In the lab, HfF4 (C2/c) shows a size of the birefringence of 0.04 (at 589 nm). Calculations on hafnium fluoride in I4₁/amd, #141 with r²SCAN shifted to the HSE06 gap yield a long-wavelength refractive index of 1.59, an optical dielectric constant of 2.53, a refractive index at a wavelength of 589 nm of 1.60, a birefringence in the long-wavelength limit of 0.033, a 589 nm birefringence of 0.034 and an Abbe's number of 92.

Calculations on MgPu₂Br₆ in C2/m, #12 with r²SCAN+rVV10 shifted to the HSE06 gap yield a long-wavelength refractive index of 2.45, an optical dielectric constant of 5.98, a refractive index at a wavelength of 589 nm of 1.55, a birefringence in the long-wavelength limit of 1.011, a 589 nm birefringence of 0.850 and a threshold energy for direct absorption of 1 per micrometer of 1.25 eV.